| Formula | Symmetry | Method | Remark | Result |
|---|---|---|---|---|
| FeCoSi2 | P4/mmm | r²SCAN | - | unit-cell volume (4 atoms) 41.28 Å³; volume per atom 10.32 Å³ |
| tetragonal In2ScY5N2 | I4/mmm | PET-MAD-S 1.6 (machine-learned potential) | - | unit-cell volume 434.9 Å³; number of atoms in the cell 20 |
| hexagonal MoWSe4 | P-6m2 | rev-vdW-DF2 | - | unit-cell volume 125.6 Å³; number of formula units Z 1 |
| orthorhombic Mo2WVSi8 | Pmmm | PET-OMat-S (machine-learned potential) | - | unit-cell volume (12 atoms) 161.1 Å³ |
| rhombohedral CeNa2CsCl6 | R3 | r²SCAN | - | unit-cell volume (hexagonal axes, 30 atoms) 917.4 Å³; volume per atom 30.58 Å³ |
| La2FeAlO6 | R-3 | GGA-PBE | not the ground state | unit-cell volume (hexagonal axes, 30 atoms) 354.9 Å³ |
| Na3TaSe3S | Cm | GGA-PBEsol | - | unit-cell volume (Z = 2) 491.8 Å³ |
| cubic Cd3Y | Fm-3m | GGA-PBEsol | - | unit-cell volume (Z = 4) 350.0 Å³ |
| tetragonal ScYAs | P4/nmm | r²SCAN | - | unit-cell volume (Z = 2) 133.3 Å³ |
| orthorhombic AlCu6Ti5 | Immm | r²SCAN+rVV10 | - | unit-cell volume (24 atoms) 333.8 Å³; volume per atom 13.91 Å³ |
| orthorhombic Fe3Ru3ZrHf2Si3 | Imm2 | GGA-PBEsol | - | unit-cell volume (Z = 2) 324.7 Å³; volume per atom 13.53 Å³ |
| PtB | I4/mmm | rev-vdW-DF2 | - | unit-cell volume 110.8 Å³; number of formula units Z 4; volume per atom 13.85 Å³ |